DFT results

LaTiPt$_{2}$Zn [#119], +0.75% biaxial strain parallel to (100)
functional: r2SCAN
V/N: 19.9 Å3/atom